At the DFT-r2SCAN level, NaSr2N [P-3m1] shows a density of 2.74 g/cm³, an energy above competing phases of 8 meV/atom, a cohesive energy of 2.87 eV/atom and a states at Fermi level of 0.35 per eV per atom.